r2SCAN predicts that CaLaCo (space group Cmcm) has a bare plasma frequency ω_pl of 1.71 eV, an rms electron group velocity at E_F of 2.19 ×10⁵ m/s, a product of resistivity and mean free path of 40.3 ×10⁻¹⁶ Ω m², a lowest Drude plasma frequency of 1.56 eV, a plasma frequency along the direction where it is highest of 1.79 eV and a ρλ product along the best axis of 37.9 ×10⁻¹⁶ Ω m².
r2SCAN+rVV10 with HSE06 band edges gives a Se_{W} center in 3R-WSe2 (under the most favorable growth conditions for the defect) a defect formation energy E^f for a mid-gap Fermi level of 2.89 eV.
r2SCAN+rVV10 predicts that 1T-ZrS2 has a volume per atom of 22.9 Å³ per atom.
r2SCAN predicts that HfRuRhGa (space group F-43m) has an ε_2 at 0.5 eV excluding the intraband (Drude) term of 31, an ε_2 at 0.75 eV excluding the intraband (Drude) term of 28, an ε_2 at 1 eV excluding the intraband (Drude) term of 29, an ε_2 at 1.25 eV excluding the intraband (Drude) term of 26, an ε_2 at 1.5 eV excluding the intraband (Drude) term of 25 and an ε_2 at 2 eV excluding the intraband (Drude) term of 22.